Ce2Fe12P7 [P-6, hexagonal] was studied in r²SCAN (remark: metallic, and in good metals electrons carry most of the heat), where its bulk-to-shear modulus ratio equals 1.26, its longitudinal wave velocity equals 6.30 km s⁻¹, its transverse speed of sound equals 3.91 km s⁻¹, its Debye velocity equals 4.31 km s⁻¹, its Debye temperature T_D equals 554 K and its κ_min equals 1.5 W m-1 K-1.
Within r²SCAN, La2TiCuAs2O2 [P-4m2] is found to have a plasma energy of 1.43 eV, a square root of the mean-square Fermi velocity of 2.65 ×10⁵ m/s, an interconnect figure of merit ρλ of 65.7 ×10⁻¹⁶ Ω m², a min. plasma freq. of 0.20 eV, a largest intraband plasma frequency of 1.75 eV and a resistivity scaling figure of merit ρλ for the best axis of 44.1 ×10⁻¹⁶ Ω m².
Within r²SCAN, Sr3Pd3Au [C2/m, monoclinic] is found to have a plasma energy of 2.65 eV, a square root of the mean-square Fermi velocity of 4.86 ×10⁵ m/s, an interconnect figure of merit ρλ of 36.8 ×10⁻¹⁶ Ω m², a min. plasma freq. of 2.21 eV, a largest intraband plasma frequency of 3.28 eV and a resistivity scaling figure of merit ρλ for the best axis of 26.5 ×10⁻¹⁶ Ω m².
PdAuAl4 [P4/mmm, tetragonal] was studied in r²SCAN, where its average Bader volume of Pd equals 34.8 Å^3, its average Bader volume of Au equals 37.2 Å^3 and its average Bader volume of Al equals 8.5 Å^3.
Within r²SCAN, Cd2In3Sn3O12 [R3, rhombohedral] (no spin) is found to have a volume per atom of 13 Å³ per atom.
Within r²SCAN, Yb2AmNbO6 [Pc] is found to have a DOS at E_F of 0.78 per eV per atom.
CsRb3Np2Te6 [C2/m, monoclinic] was studied in r²SCAN+rVV10, where its band center ε_5f − E_F of occupied Np states equals -0.92 eV, its number of electrons in occupied 5s states per Te atom equals 1.7, its band center ε_5s − E_F of occupied Te states equals -10.00 eV, its number of electrons in occupied 5p states per Te atom equals 4.7 and its band center ε_5p − E_F of occupied Te states equals -1.49 eV.
ZrPdCuIn [F-43m, cubic] was studied in r²SCAN, where its lightness in the CIE L*a*b* color space equals 70, its CIE 1976 a* coordinate equals 6, its b* coordinate in CIELAB colour space equals 2 and its CIELAB chroma equals 6.